Calculated properties

crystal & space group & system & measured & theory & remark & result \\
\hline
monoclinic Mg$_{4}$Ir$_{2}$In$_{5}$ & P2/m, #10 & - & - & r2SCAN meta-GGA & - & unscreened free-carrier plasma energy ħω_p 4.94 eV; minimum unscreened ħω_p over polarizations 4.46 eV; lowest-energy plasmon 11.40 eV; negative of the ratio of the real to the imaginary part of the permittivity at 633 nm 0.75; α$_{s}$ (opaque sample) 26 %; daylight transmission at 10 nm thickness 20 % \\
orthorhombic Mg$_{2}$Cd$_{3}$S$_{3}$Se$_{2}$ & Imm2, #44 & uniaxial [001] strain of -1% & - & DFT (PBEsol) & - & electron effective mass 0.15 m₀ \\
wurtzite InSb & P63mc & Zr on In's site, in the growth that favours it most & - & r²SCAN+rVV10 with HSE06 band edges & - & formation energy with the Fermi level at midgap 1.79 eV \\
monoclinic Ni$_{3}$Cu$_{2}$Al & C2/m, #12 & - & - & HSE06 hybrid DFT & doubtful: the k-mesh, or the interpolation on it, may be too coarse & D(E) averaged from about 0.2 eV below to about 0.2 eV above E$_{F}$ 0.222 states/eV per atom \\
B27 TiSi & - & - & density 4.34 g/cm³ (FeB type) & r2SCAN meta-GGA & - & volumetric mass density 4.28 g/cm3; formation energy ΔE$_{cp}$ relative to the most competing phases -45 meV per atom; E$_{coh}$ 5.47 eV atom⁻¹; DOS at E$_{F}$ 0.24 per eV per atom \\
orthorhombic Sc$_{2}$Mg$_{5}$In & Amm2, #38 & - & - & r2SCAN meta-GGA & - & plasma frequency ω$_{p}$ 3.58 eV; Fermi-surface rms average of v$_{F}$ 4.26 ×10⁵ m/s; resistivity–mean free path product (ρλ) 18.2 ×10⁻¹⁶ Ω m²; min. plasma freq. 3.45 eV; Drude plasma energy (maximum over directions) 3.73 eV; resistivity scaling figure of merit ρλ for the best axis 16.0 ×10⁻¹⁶ Ω m² \\
Rh2O3 & Pbcn & interstitial O & - & r²SCAN with HSE06 band edges & - & E$_{ZPL}$ (electron capture, initial charge +2) 1.61 eV; E$_{rel}$ (e⁻ capture at q = +2) 0.11 eV; average phonon energy for electron capture in charge state +2 48 meV; lower limit of the Huang-Rhys parameter for electron capture at q = +2 2.2; classical electron capture barrier for charge state +2 5.15 eV; emission maximum assuming radiative electron capture by a center of charge +2 1.50 eV \\
2H-AuAlO$_{2}$ & - & (21$\bar{3}$0)-oriented surface & - & r2SCAN meta-GGA & - & surface energy σ 1.32 J/m2 \\
CdI2-type CoBr$_{2}$ & - & sheet, thickness of 2 layers & - & vdW-DF-cx+U+SOC & - & surface ionisation energy 6.56 eV \\
orthorhombic C$_{7}$H$_{11}$LaN$_{10}$O$_{6}$ & I2$_{1}$2$_{1}$2$_{1}$, #24 & - & - & r²SCAN+rVV10 shifted to the HSE06 gap & - & long-wavelength refractive index 1.72; high-frequency dielectric constant 2.96; index of refraction n for 589 nm light 1.76; double refraction at long wavelengths 0.247; birefringence value (Δn) at λ = 589 nm 0.275; Abbe number V$_{d}$ 27 \\
Sr2CoZnN & P4/mmm & - & - & r2SCAN meta-GGA & - & max. atomic-sphere spin moment m$_{s}$ 1.33 Bohr magnetons \\
hexagonal HfTa$_{2}$ZnC$_{2}$ & P6$_{3}$/mmc, #194 & - & - & r2SCAN meta-GGA & - & net magnetic moment μ 0.00 μ_B/atom \\
orthorhombic Cr$_{3}$C$_{2}$(001)/cubic GaP(100) interface & - & - & - & r²SCAN+rVV10 & - & minimum interfacial distance 2.24 Å; interface dipole potential step ΔV -1.34 eV \\
Sr5Mg4Zn & P4/mmm & - & - & r2SCAN meta-GGA & - & bulk modulus B$_{0}$ 22 GPa \\
triclinic C$_{9}$H$_{8}$MnO$_{8}$ & P$\bar{1}$, #2 & - & - & r²SCAN+rVV10 & - & Néel temperature T$_{N}$ 2.9 K; mean-field critical temperature 14 K; Weiss constant θ -14 K; magnon bandwidth 1.3 meV; maximum magnon propagation speed 0.57 km s⁻¹ \\
ThNBr & P4/nmm & C on N's site & - & r²SCAN+rVV10 with HSE06 band edges & further charges may be stable & PL FWHM (300 K, electron capture, initial charge 0) 0.44 eV \\